Simulation summary

We ran DFT (r2SCAN) on Mg2Au9Zn in P4/mmm and found that its volume is 17.1 Å³ per atom.